Within DFT (r2SCAN), CSi4Sn5 [Imm2] is found to have a cell volume V of 485.0 Å³ and a number of formula units Z of 2.

Within PET-OMat-S+D3(BJ) (machine-learned potential), Al2InP3 [I-4m2] is found to have a cell volume of 262.2 Å³ and a number of atoms in the cell of 12.